Crystal; Space group; Theory; Total spin moment [μB per formula unit]
Ti2PTe2; R-3m; optB86b-vdW; 0.00
Ti2O2NI; P21/m; optB86b-vdW; 0.00